Simulation summary

NiCu (space group Pmmn, no. 59)
functional: DFT (r2SCAN)
log moment slope with log volume: 2.05
hydrostatic bulk modulus: 190 GPa

V6Fe5Co (space group Immm)
functional: DFT (r2SCAN)
log moment slope with log volume: 2.81
hydrostatic bulk modulus: 132 GPa

Ti₆CoSn₂ (space group P6̄2m, no. 189)
functional: DFT (r2SCAN)
log moment slope with log volume: 3.07
hydrostatic bulk modulus: 118 GPa

Sc₂Co₃Cu₄ (space group Fmmm, no. 69)
functional: DFT (r2SCAN)
log moment slope with log volume: 0.93
hydrostatic bulk modulus: 136 GPa

Y₇Au₂Se₂ (space group Imm2, no. 44)
functional: DFT (r2SCAN)
log moment slope with log volume: -0.18
hydrostatic bulk modulus: 66.2 GPa

MnP₂S₈ (space group P1̄, no. 2)
functional: r2SCAN+rVV10
log moment slope with log volume: 0.31
hydrostatic bulk modulus: 16.3 GPa

Fe₅NiSi₂ (space group P4̄m2, no. 115)
functional: DFT (r2SCAN)
log moment slope with log volume: 1.06
hydrostatic bulk modulus: 190 GPa

Ti₆FeZn₂ (space group P6̄2m, no. 189)
functional: DFT (r2SCAN)
log moment slope with log volume: 8.62
hydrostatic bulk modulus: 108 GPa

CaNbWO6 (space group Pc)
functional: r2SCAN+U
log moment slope with log volume: 0.48
hydrostatic bulk modulus: 159 GPa

Mg₂MnPd₈ (space group C2/m, no. 12)
functional: DFT (r2SCAN)
log moment slope with log volume: 0.16
hydrostatic bulk modulus: 143 GPa

FePt8 (space group I4/mmm)
functional: DFT (r2SCAN)
log moment slope with log volume: 0.91
hydrostatic bulk modulus: 260 GPa

GdPt2Sn (space group P63/mmc)
functional: DFT (r2SCAN)
log moment slope with log volume: 0.03
hydrostatic bulk modulus: 135 GPa